Calculated properties

DFT-r2SCAN gives Ag5SrZn (I-4m2, tetragonal) a unit cell volume (14 atoms) of 277.3 Å³.
DFT-r2SCAN gives LiSiON (Pca21) a unit cell volume (16 atoms) of 156.3 Å³.